First-principles data

* La4AsSe3 (space group I4/mmm): r²SCAN+rVV10 average Bader volume of La 23.3 Å3, average Bader volume of As 35.1 Å3, average Bader volume of Se 32.9 Å3
* Rb2Np3O8(TeO3)2 (space group P-1): r²SCAN energy above the convex hull 0.0 meV/atom, cohesive energy of the solid 5.22 eV atom⁻¹, mass density 6.02 g/cm³, formation energy with SOC -2.426 eV atom⁻¹
* LaFeTeO6 (space group P-31c): r²SCAN+U unsigned on-site spin magnetic moment (Fe, w/ SOC) 4.02 μ_B
* Ca3SiO (space group Pm-3m): vdW-DF-C09 formation energy per atom -1.7 eV atom⁻¹